{"compound": "KPt₂P₂", "space_group": "I4/mmm", "method": "r2SCAN+SOC", "cell volume (Z = 2) [Å³]": 218.0}